DFT results

Crystal & Space group & Theory & Result \\
\hline
barium lanthanum gold sulfide (BaLaAuS$_3$) & Cmcm & r²SCAN+rVV10 & modulus of the lanthanum nuclear quadrupole coupling e²Qq/h 19.7 MHz; highest La NQR frequency 4.23 MHz \\
tantalum vanadium gallium carbide (TaVGaC) & P$\bar{6}$m2 & DFT (r2SCAN) & modulus of the vanadium nuclear quadrupole coupling e²Qq/h 1.10 MHz; highest V NQR frequency 0.235 MHz; EFG tensor eigenvalue V$_{zz}$ for C 0.22 ×10²¹ V/m²; C quadrupolar asymmetry parameter η$_Q$ 0.07 \\
Cu5ZnAl2 & I4/mmm & DFT (r2SCAN) & modulus of the aluminum nuclear quadrupole coupling e²Qq/h 1.51 MHz; highest Al NQR frequency 0.453 MHz \\
C26H22Br2N2O2 & P-1 & r²SCAN+rVV10 & modulus of the nitrogen nuclear quadrupole coupling e²Qq/h 1.60 MHz; highest N NQR frequency 1.36 MHz; EFG tensor eigenvalue V$_{zz}$ for Br 6.48 ×10²¹ V/m²; Br quadrupolar asymmetry parameter η$_Q$ 0.26; modulus of the bromine nuclear quadrupole coupling e²Qq/h 48.4 MHz; highest Br NQR frequency 24.4 MHz \\
intermetallic BaMgAgBi$_2$ & I$\bar{4}$m2 & r²SCAN+rVV10 & modulus of the bismuth nuclear quadrupole coupling e²Qq/h 420 MHz; highest Bi NQR frequency 67.7 MHz \\
yttrium ruthenium copper germanide (YRuCuGe$_2$) & I$\bar{4}$m2 & DFT (r2SCAN) & modulus of the germanium nuclear quadrupole coupling e²Qq/h 32.4 MHz; highest Ge NQR frequency 5.28 MHz \\
K2PdH2F8 & P21/c & DFT (r2SCAN) & modulus of the hydrogen nuclear quadrupole coupling e²Qq/h 0.220 MHz; highest H NQR frequency 0.166 MHz \\
chromium protactinium zirconium oxide (CrPaZrO$_6$) & P$\bar{3}$1c & r²SCAN+U & modulus of the zirconium nuclear quadrupole coupling e²Qq/h 36.7 MHz; highest Zr NQR frequency 11.0 MHz; EFG tensor eigenvalue V$_{zz}$ for O 4.93 ×10²¹ V/m²; O quadrupolar asymmetry parameter η$_Q$ 0.38; modulus of the oxygen nuclear quadrupole coupling e²Qq/h 3.05 MHz; highest O NQR frequency 0.892 MHz \\
intermetallic La$_2$YZn$_2$Ga$_2$ & R$\bar{3}$m & DFT (r2SCAN) & modulus of the gallium nuclear quadrupole coupling e²Qq/h 7.86 MHz; highest Ga NQR frequency 3.93 MHz \\
potassium lead indium bromide (KPb$_2$InBr$_6$) & R3 & r²SCAN+rVV10 & modulus of the indium nuclear quadrupole coupling e²Qq/h 15.8 MHz; highest In NQR frequency 2.63 MHz \\
C$_{15}$H$_{17}$NO & P2$_1$ & r²SCAN+rVV10 & modulus of the nitrogen nuclear quadrupole coupling e²Qq/h 4.43 MHz; highest N NQR frequency 3.53 MHz \\
Ge$_3$I$_8$Mn & R$\bar{3}$m & r²SCAN+U+rVV10 & modulus of the germanium nuclear quadrupole coupling e²Qq/h 1.54 MHz; highest Ge NQR frequency 0.254 MHz \\
barium lutetium zinc oxide (Ba$_3$Lu$_2$Zn$_5$O$_{11}$) & F$\bar{4}$3m & DFT (r2SCAN) & modulus of the lutetium nuclear quadrupole coupling e²Qq/h 14.1 MHz; highest Lu NQR frequency 3.03 MHz \\
intermetallic SrMgAu & Pnma & DFT (r2SCAN) & modulus of the magnesium nuclear quadrupole coupling e²Qq/h 1.78 MHz; highest Mg NQR frequency 0.527 MHz \\
intermetallic Ba$_4$PdGa & C2/c & DFT (r2SCAN) & modulus of the gallium nuclear quadrupole coupling e²Qq/h 23.6 MHz; highest Ga NQR frequency 11.8 MHz \\
strontium ruthenium antimonide (SrRu$_2$Sb$_2$) & I4/mmm & DFT (r2SCAN) & modulus of the ruthenium nuclear quadrupole coupling e²Qq/h 2.54 MHz; highest Ru NQR frequency 0.761 MHz; EFG tensor eigenvalue V$_{zz}$ for Sb 14.9 ×10²¹ V/m²; Sb quadrupolar asymmetry parameter η$_Q$ 0.00; modulus of the antimony nuclear quadrupole coupling e²Qq/h 196 MHz; highest Sb NQR frequency 58.7 MHz \\